CaAl2O4 [P21/m] by r²SCAN+U ΔSCF, scaled to measurement => estimated position of the lowest-energy 4f–5d absorption of trivalent cerium 3.41 eV